When HgCl2 in Cmc21 is calculated with rev-vdW-DF2, the volume of the unit cell (Z = 4) is 345.7 Å³.

We ran r2SCAN+rVV10 on Mg2ZnSe2S in P2_1 and found that its unit cell volume is 283.8 Å³ and its number of atoms in the cell is 12.

When Lu3C2 in P-3m1 is calculated with MS-B86bl, the conventional cell volume (Z = 1) is 93.99 Å³.

When CuCoGaO4 in Imma is calculated with r2SCAN+U, the unit cell volume (Z = 4) is 286.7 Å³.

We ran rev-vdW-DF2 on WPd3 in I4/mmm and found that its unit cell volume (Z = 2) is 119.4 Å³ and its volume per atom is 14.92 Å³.

We ran vdW-DF2 on FrKI2 in R-3m and found that its unit cell volume (hexagonal axes) is 656.6 Å³ and its number of atoms in the cell is 12.

When Fr2SnCl4 in I4/mmm is calculated with PBEsol, the conventional cell volume (Z = 2) is 526.5 Å³ and the volume per atom is 37.60 Å³.

When Mg2TeCl2 in P-3m1 is calculated with rev-vdW-DF2, the unit cell volume (5 atoms) is 121.3 Å³ and the volume per atom is 24.25 Å³.

We ran PBEsol on PtRu3 in R-3m and found that its unit cell volume (hexagonal axes) is 165.2 Å³ and its number of formula units Z is 3.

When L1₂-ordered Pt3Ag is calculated with LAK, the volume of the unit cell (Z = 1) is 66.59 Å³.

We ran r2SCAN on Zr3Rh2Au3 in P-62m and found that its cell volume V (8 atoms) is 147.4 Å³ and its volume per atom is 18.42 Å³.

When Ba2PtNiSb2 in P-6m2 is calculated with GAM, the cell volume V is 185.3 Å³, the number of formula units Z is 1 and the volume per atom is 30.88 Å³.

We ran SOGGA on PtS in F-43m and found that its unit-cell volume (Z = 4) is 150.3 Å³ and its volume per atom is 18.79 Å³.

We ran PET-MAD-S 1.6 (machine-learned potential) on Na2SrBiF in P4/mmm and found that its unit cell volume (5 atoms) is 119.9 Å³.

We ran r2SCAN on Y3As2S in Immm and found that its volume of the conventional unit cell (12 atoms) is 282.2 Å³.

When MoPt2 in Immm is calculated with PBEsol, the conventional cell volume is 89.16 Å³, the number of formula units Z is 2 and the volume per atom is 14.86 Å³.

When Ca3MgC6 in Pm is calculated with PBEsol, the unit-cell volume is 154.5 Å³ and the number of atoms in the cell is 10.

We ran PBEsol on CaZrCd4Sb4 in P2/m and found that its unit cell volume is 263.7 Å³ and its number of formula units Z is 1.

We ran PBEsol on FePt3Pd12 in P4/mmm and found that its cell volume V (16 atoms) is 231.5 Å³.

We ran LDA on ScCl2Br in C2/m and found that its cell volume is 402.2 Å³ and its number of atoms in the cell is 16.

When Ag2CdPdCl6 in P1 is calculated with r2SCAN+rVV10, the volume of the conventional unit cell (10 atoms) is 232.4 Å³ and the volume per atom is 23.24 Å³.

We ran r2SCAN on Bi3ReO8 in I2_13 and found that its unit cell volume (96 atoms) is 1553 Å³.

We ran MACE-MPA-0 (a learned potential that was trained on PBE), at its own relaxed structure and not DFT's on cubic SrTiO3 in Pm-3m and found that its unit cell volume is 61.30 Å³ and its number of atoms in the cell is 5.

When Hg3ZrTe2Cl6 in P2_1/c is calculated with r2SCAN+rVV10, the cell volume V (Z = 2) is 697.4 Å³.

When Sc10As3Te3 in P-62m is calculated with PBEsol, the unit cell volume is 324.3 Å³ and the number of atoms in the cell is 16.

When In2GaAlAs4 in I-42m is calculated with PBEsol, the unit cell volume (16 atoms) is 405.2 Å³ and the volume per atom is 25.33 Å³.

When Sc4S3Cl2 in R-3m is calculated with r2SCAN, the unit cell volume (hexagonal axes) is 534.6 Å³ and the number of atoms in the cell is 27.

We ran LDA on CuTi2Sb3 in P-4m2 and found that its volume of the conventional unit cell (Z = 1) is 113.6 Å³ and its volume per atom is 18.93 Å³.

When InCuH2O2 in P-4m2 is calculated with MACE-MPA-0 (machine-learned potential), the volume of the conventional unit cell (Z = 1) is 69.06 Å³.

When SrCuRuGe2 in I-4m2 is calculated with HISS, the volume of the unit cell (10 atoms) is 186.4 Å³ and the volume per atom is 18.64 Å³.

When AgCd3(H2PO3)8·4H2O in P1 is calculated with r2SCAN+rVV10, the volume of the unit cell is 645.1 Å³ and the number of formula units Z is 1.

When Fe2IrCo in Cmmm is calculated with PBEsol, the cell volume V is 191.6 Å³ and the number of formula units Z is 4.